YPSe3S (space group P-1) was studied in r2SCAN+rVV10, where its C$_{V}$,m at 50 K equals 46.8 J/(mol K), its C$_{V}$,m at 100 K equals 88.8 J/(mol K), its C$_{V}$,m at 200 K equals 123.0 J/(mol K), its C$_{V}$,m at 298 K equals 135.0 J/(mol K), its C$_{V}$,m at 600 K equals 145.8 J/(mol K) and its C$_{V}$,m at 1000 K equals 148.2 J/(mol K).
KPrSe2O8 (space group P2_1/c) was studied in DFT (r2SCAN), where its C$_{V}$,m at 50 K equals 55 J/(mol K), its C$_{V}$,m at 100 K equals 119 J/(mol K), its C$_{V}$,m at 200 K equals 186 J/(mol K), its C$_{V}$,m at 298 K equals 223 J/(mol K), its C$_{V}$,m at 600 K equals 272 J/(mol K) and its C$_{V}$,m at 1000 K equals 288 J/(mol K).
Within r2SCAN+U, NiPtO3 (space group R-3) is found to have a C$_{V}$,m at 50 K of 10.5 J/(mol K), a C$_{V}$,m at 100 K of 33.0 J/(mol K), a C$_{V}$,m at 200 K of 70.0 J/(mol K), a C$_{V}$,m at 298 K of 92.0 J/(mol K), a C$_{V}$,m at 600 K of 114.5 J/(mol K) and a C$_{V}$,m at 1000 K of 121.0 J/(mol K).
YGaTeO6 (space group P-31c) was studied in DFT (r2SCAN), where its C$_{V}$,m at 50 K equals 20.7 J/(mol K), its C$_{V}$,m at 100 K equals 61.2 J/(mol K), its C$_{V}$,m at 200 K equals 126.9 J/(mol K), its C$_{V}$,m at 298 K equals 164.7 J/(mol K), its C$_{V}$,m at 600 K equals 206.1 J/(mol K) and its C$_{V}$,m at 1000 K equals 216.9 J/(mol K).
Cu$_{2}$Se$_{2}$SnTe$_{2}$Zn (space group C2, No. 5) was studied in r2SCAN+rVV10, where its C$_{V}$,m at 50 K equals 80.0 J/(mol K), its C$_{V}$,m at 100 K equals 144.8 J/(mol K), its C$_{V}$,m at 200 K equals 182.4 J/(mol K), its C$_{V}$,m at 298 K equals 192.0 J/(mol K), its C$_{V}$,m at 600 K equals 197.6 J/(mol K) and its C$_{V}$,m at 1000 K equals 199.2 J/(mol K).
ordered Sr$_{0.5}$Ca$_{0.5}$O (space group P4/mmm, No. 123) was studied in DFT (r2SCAN), where its C$_{V}$,m at 50 K equals 7.0 J/(mol K), its C$_{V}$,m at 100 K equals 22.2 J/(mol K), its C$_{V}$,m at 200 K equals 38.0 J/(mol K), its C$_{V}$,m at 298 K equals 43.8 J/(mol K), its C$_{V}$,m at 600 K equals 48.2 J/(mol K) and its C$_{V}$,m at 1000 K equals 49.2 J/(mol K).
C$_{12}$H$_{26}$Cl$_{2}$N$_{2}$O$_{2}$ (space group P$\bar{1}$, No. 2) was studied in r2SCAN+rVV10, where its C$_{V}$,m at 50 K equals 88 J/(mol K), its C$_{V}$,m at 100 K equals 158 J/(mol K), its C$_{V}$,m at 200 K equals 246 J/(mol K), its C$_{V}$,m at 298 K equals 339 J/(mol K), its C$_{V}$,m at 600 K equals 603 J/(mol K) and its C$_{V}$,m at 1000 K equals 801 J/(mol K).
Within r2SCAN+U, CaMn2F6 (space group P42/mnm) is found to have a C$_{V}$,m at 50 K of 41.4 J/(mol K), a C$_{V}$,m at 100 K of 102.6 J/(mol K), a C$_{V}$,m at 200 K of 171.9 J/(mol K), a C$_{V}$,m at 298 K of 197.1 J/(mol K), a C$_{V}$,m at 600 K of 216.9 J/(mol K) and a C$_{V}$,m at 1000 K of 221.4 J/(mol K).
C$_{12}$H$_{8}$MnN$_{2}$O$_{4}$ (space group C2/c, No. 15) was studied in r2SCAN+rVV10, where its C$_{V}$,m at 50 K equals 57 J/(mol K), its C$_{V}$,m at 100 K equals 122 J/(mol K), its C$_{V}$,m at 200 K equals 202 J/(mol K), its C$_{V}$,m at 298 K equals 275 J/(mol K), its C$_{V}$,m at 600 K equals 440 J/(mol K) and its C$_{V}$,m at 1000 K equals 545 J/(mol K).
FeO$_{6}$RuSr (space group P312, No. 149) was studied in r2SCAN+U, where its C$_{V}$,m at 50 K equals 27.0 J/(mol K), its C$_{V}$,m at 100 K equals 66.6 J/(mol K), its C$_{V}$,m at 200 K equals 131.4 J/(mol K), its C$_{V}$,m at 298 K equals 168.3 J/(mol K), its C$_{V}$,m at 600 K equals 207.0 J/(mol K) and its C$_{V}$,m at 1000 K equals 217.8 J/(mol K).
Within r2SCAN+rVV10, PtSe$_{4}$Sn (space group P2/m, No. 10) is found to have a C$_{V}$,m at 50 K of 45.0 J/(mol K), a C$_{V}$,m at 100 K of 99.6 J/(mol K), a C$_{V}$,m at 200 K of 133.8 J/(mol K), a C$_{V}$,m at 298 K of 142.2 J/(mol K), a C$_{V}$,m at 600 K of 147.6 J/(mol K) and a C$_{V}$,m at 1000 K of 148.8 J/(mol K).
Within DFT (r2SCAN), ScCr6Ge6 (space group Amm2) is found to have a C$_{V}$,m at 50 K of 68 J/(mol K), a C$_{V}$,m at 100 K of 185 J/(mol K), a C$_{V}$,m at 200 K of 276 J/(mol K), a C$_{V}$,m at 298 K of 300 J/(mol K), a C$_{V}$,m at 600 K of 318 J/(mol K) and a C$_{V}$,m at 1000 K of 322 J/(mol K).
MnS$_{2}$Se$_{2}$V$_{2}$ (space group C2/m, No. 12) was studied in DFT (r2SCAN), where its C$_{V}$,m at 50 K equals 35.0 J/(mol K), its C$_{V}$,m at 100 K equals 95.2 J/(mol K), its C$_{V}$,m at 200 K equals 146.3 J/(mol K), its C$_{V}$,m at 298 K equals 161.0 J/(mol K), its C$_{V}$,m at 600 K equals 170.8 J/(mol K) and its C$_{V}$,m at 1000 K equals 173.6 J/(mol K).
Within r2SCAN+rVV10, La$_{2}$STe$_{2}$ (space group Cmc2$_{1}$, No. 36) is found to have a C$_{V}$,m at 50 K of 58.5 J/(mol K), a C$_{V}$,m at 100 K of 95.0 J/(mol K), a C$_{V}$,m at 200 K of 115.0 J/(mol K), a C$_{V}$,m at 298 K of 120.0 J/(mol K), a C$_{V}$,m at 600 K of 123.5 J/(mol K) and a C$_{V}$,m at 1000 K of 124.5 J/(mol K).
Ba$_{2}$GaO$_{5}$Sc (space group Imma, No. 74) was studied in DFT (r2SCAN), where its C$_{V}$,m at 50 K equals 39.6 J/(mol K), its C$_{V}$,m at 100 K equals 95.4 J/(mol K), its C$_{V}$,m at 200 K equals 158.4 J/(mol K), its C$_{V}$,m at 298 K equals 186.3 J/(mol K), its C$_{V}$,m at 600 K equals 212.4 J/(mol K) and its C$_{V}$,m at 1000 K equals 219.6 J/(mol K).
Ca$_{3}$Gd$_{4}$O$_{9}$ (space group R3, No. 146) was studied in DFT (r2SCAN), where its C$_{V}$,m at 50 K equals 74 J/(mol K), its C$_{V}$,m at 100 K equals 171 J/(mol K), its C$_{V}$,m at 200 K equals 288 J/(mol K), its C$_{V}$,m at 298 K equals 338 J/(mol K), its C$_{V}$,m at 600 K equals 381 J/(mol K) and its C$_{V}$,m at 1000 K equals 392 J/(mol K).
Within r2SCAN+rVV10, K$_{2}$PdSe$_{2}$ (space group Immm, No. 71) is found to have a C$_{V}$,m at 50 K of 50.5 J/(mol K), a C$_{V}$,m at 100 K of 92.5 J/(mol K), a C$_{V}$,m at 200 K of 115.0 J/(mol K), a C$_{V}$,m at 298 K of 120.0 J/(mol K), a C$_{V}$,m at 600 K of 123.5 J/(mol K) and a C$_{V}$,m at 1000 K of 124.5 J/(mol K).
Within r2SCAN+rVV10, Ba3TlBr (space group P21/m) is found to have a C$_{V}$,m at 50 K of 92.5 J/(mol K), a C$_{V}$,m at 100 K of 115.0 J/(mol K), a C$_{V}$,m at 200 K of 122.0 J/(mol K), a C$_{V}$,m at 298 K of 123.5 J/(mol K), a C$_{V}$,m at 600 K of 124.5 J/(mol K) and a C$_{V}$,m at 1000 K of 124.5 J/(mol K).
ordered In$_{0.5}$Al$_{0.5}$F$_{3}$ (space group R$\bar{3}$, No. 148) was studied in DFT (r2SCAN), where its C$_{V}$,m at 50 K equals 12.8 J/(mol K), its C$_{V}$,m at 100 K equals 34.8 J/(mol K), its C$_{V}$,m at 200 K equals 64.4 J/(mol K), its C$_{V}$,m at 298 K equals 79.2 J/(mol K), its C$_{V}$,m at 600 K equals 93.6 J/(mol K) and its C$_{V}$,m at 1000 K equals 97.6 J/(mol K).
alpha-quartz-type FeO$_{4}$P was studied in r2SCAN+U, where its C$_{V}$,m at 50 K equals 21.6 J/(mol K), its C$_{V}$,m at 100 K equals 43.2 J/(mol K), its C$_{V}$,m at 200 K equals 75.6 J/(mol K), its C$_{V}$,m at 298 K equals 97.2 J/(mol K), its C$_{V}$,m at 600 K equals 129.0 J/(mol K) and its C$_{V}$,m at 1000 K equals 141.0 J/(mol K).
Within DFT (r2SCAN), DyCuOSe (space group P4/nmm) is found to have a C$_{V}$,m at 50 K of 34.0 J/(mol K), a C$_{V}$,m at 100 K of 60.0 J/(mol K), a C$_{V}$,m at 200 K of 80.8 J/(mol K), a C$_{V}$,m at 298 K of 89.2 J/(mol K), a C$_{V}$,m at 600 K of 96.8 J/(mol K) and a C$_{V}$,m at 1000 K of 98.8 J/(mol K).
K3Ca2RuO6 (space group C2/m) was studied in DFT (r2SCAN), where its C$_{V}$,m at 50 K equals 37 J/(mol K), its C$_{V}$,m at 100 K equals 110 J/(mol K), its C$_{V}$,m at 200 K equals 208 J/(mol K), its C$_{V}$,m at 298 K equals 250 J/(mol K), its C$_{V}$,m at 600 K equals 286 J/(mol K) and its C$_{V}$,m at 1000 K equals 294 J/(mol K).
Within r2SCAN+rVV10, Li$_{2}$O$_{3}$Te (space group C2/c, No. 15) is found to have a C$_{V}$,m at 50 K of 18.6 J/(mol K), a C$_{V}$,m at 100 K of 43.2 J/(mol K), a C$_{V}$,m at 200 K of 85.8 J/(mol K), a C$_{V}$,m at 298 K of 110.4 J/(mol K), a C$_{V}$,m at 600 K of 136.8 J/(mol K) and a C$_{V}$,m at 1000 K of 144.6 J/(mol K).
Within DFT (r2SCAN), Co$_{7}$In$_{14}$Zr$_{9}$ (space group Fm$\bar{3}$m, No. 225) is found to have a C$_{V}$,m at 50 K of 264 J/(mol K), a C$_{V}$,m at 100 K of 531 J/(mol K), a C$_{V}$,m at 200 K of 681 J/(mol K), a C$_{V}$,m at 298 K of 717 J/(mol K), a C$_{V}$,m at 600 K of 741 J/(mol K) and a C$_{V}$,m at 1000 K of 744 J/(mol K).
GeSSb$_{4}$Te$_{6}$ (space group P$\bar{3}$m1, No. 164) was studied in r2SCAN+rVV10, where its C$_{V}$,m at 50 K equals 167 J/(mol K), its C$_{V}$,m at 100 K equals 251 J/(mol K), its C$_{V}$,m at 200 K equals 286 J/(mol K), its C$_{V}$,m at 298 K equals 293 J/(mol K), its C$_{V}$,m at 600 K equals 298 J/(mol K) and its C$_{V}$,m at 1000 K equals 299 J/(mol K).
Cr$_{4}$MgSe$_{8}$ (space group F$\bar{4}$3m, No. 216) was studied in DFT (r2SCAN), where its C$_{V}$,m at 50 K equals 96 J/(mol K), its C$_{V}$,m at 100 K equals 207 J/(mol K), its C$_{V}$,m at 200 K equals 283 J/(mol K), its C$_{V}$,m at 298 K equals 304 J/(mol K), its C$_{V}$,m at 600 K equals 320 J/(mol K) and its C$_{V}$,m at 1000 K equals 322 J/(mol K).
Within DFT (r2SCAN), Co3Ir2 (space group C2/m) is found to have a C$_{V}$,m at 50 K of 33.5 J/(mol K), a C$_{V}$,m at 100 K of 81.0 J/(mol K), a C$_{V}$,m at 200 K of 111.0 J/(mol K), a C$_{V}$,m at 298 K of 118.0 J/(mol K), a C$_{V}$,m at 600 K of 123.0 J/(mol K) and a C$_{V}$,m at 1000 K of 124.0 J/(mol K).
Within r2SCAN+U, Mn5O8 (space group C2/m) is found to have a C$_{V}$,m at 50 K of 20 J/(mol K), a C$_{V}$,m at 100 K of 74 J/(mol K), a C$_{V}$,m at 200 K of 176 J/(mol K), a C$_{V}$,m at 298 K of 235 J/(mol K), a C$_{V}$,m at 600 K of 296 J/(mol K) and a C$_{V}$,m at 1000 K of 313 J/(mol K).
Within r2SCAN+rVV10, KCdCl3 (space group Pnma) is found to have a C$_{V}$,m at 50 K of 48.5 J/(mol K), a C$_{V}$,m at 100 K of 90.0 J/(mol K), a C$_{V}$,m at 200 K of 114.0 J/(mol K), a C$_{V}$,m at 298 K of 119.5 J/(mol K), a C$_{V}$,m at 600 K of 123.5 J/(mol K) and a C$_{V}$,m at 1000 K of 124.0 J/(mol K).
CaCu$_{3}$O$_{12}$Sn$_{4}$ (space group Im$\bar{3}$, No. 204) was studied in DFT (r2SCAN), where its C$_{V}$,m at 50 K equals 54 J/(mol K), its C$_{V}$,m at 100 K equals 162 J/(mol K), its C$_{V}$,m at 200 K equals 308 J/(mol K), its C$_{V}$,m at 298 K equals 384 J/(mol K), its C$_{V}$,m at 600 K equals 464 J/(mol K) and its C$_{V}$,m at 1000 K equals 486 J/(mol K).
LiSrN (space group P42/mmc) was studied in DFT (r2SCAN), where its C$_{V}$,m at 50 K equals 11.7 J/(mol K), its C$_{V}$,m at 100 K equals 29.1 J/(mol K), its C$_{V}$,m at 200 K equals 51.9 J/(mol K), its C$_{V}$,m at 298 K equals 62.1 J/(mol K), its C$_{V}$,m at 600 K equals 71.1 J/(mol K) and its C$_{V}$,m at 1000 K equals 73.5 J/(mol K).
Within DFT (r2SCAN), Al$_{2}$AsCuSe$_{2}$ (space group I$\bar{4}$m2, No. 119) is found to have a C$_{V}$,m at 50 K of 40.2 J/(mol K), a C$_{V}$,m at 100 K of 82.2 J/(mol K), a C$_{V}$,m at 200 K of 121.8 J/(mol K), a C$_{V}$,m at 298 K of 135.6 J/(mol K), a C$_{V}$,m at 600 K of 145.8 J/(mol K) and a C$_{V}$,m at 1000 K of 148.2 J/(mol K).